Computed values

At the r²SCAN+rVV10 level, orthorhombic Mg3NTe2 in Pmm2 shows a total spin moment of 0.00 μB/formula unit.

At the r2SCAN level, Tl2Se3 in P61 shows a total spin moment of 0.00 μB/formula unit.

At the r²SCAN+rVV10 level, tetragonal FeY4As4O in I4mm shows a total spin moment of 0.06 μB/formula unit.

According to r²SCAN+rVV10, cubic SnS (stannous sulfide) in P213 has a total spin moment of 0.00 μB/formula unit.

At the r2SCAN level, orthorhombic Pd7La3Ge4 in Immm shows a total spin moment of 0.00 μB/formula unit.

According to r2SCAN, monoclinic Ga4Sc2O9 in C2/m has a total spin moment of 0.00 μB/formula unit.

At the HSE06 level, rhombohedral ScCrO3 (scandium chromite) in R3c shows a total spin moment of 0.00 μB/formula unit.

According to HSEsol, KAuTe in Cmcm has a total spin moment of 0.00 μB/formula unit.

According to r2SCAN, cubic Ru4Ti3Ge in Im-3m has a total spin moment of 0.00 μB/formula unit.

At the r²SCAN+U level, monoclinic MgMnH2F6 in P21/c (remark: the magnetic order is undecided) shows a total spin moment of 0.00 μB/formula unit.

At the PBEsol level, orthorhombic Ir6FeCr in Pmma (remark: not the ground state) shows a total spin moment of 3.79 μB/formula unit.

According to r²SCAN+U+rVV10, Ga(OH)3 in Cc has a total spin moment of 0.00 μB/formula unit.

At the r2SCAN level, kagome Fe3Sn2 in R-3m shows a total spin moment of 7.32 μB/formula unit.

At the r²SCANh level, orthorhombic LiB3O5 (LBO) in Amm2 shows a total spin moment of 0.00 μB/formula unit.

According to r2SCAN, trigonal W2Si in P-31m has a total spin moment of 0.00 μB/formula unit.

At the v2-sregTM level, monoclinic Ni6Pt4Co3Fe in Pm (remark: another spin order may be lower) shows a total spin moment of 13.69 μB/formula unit.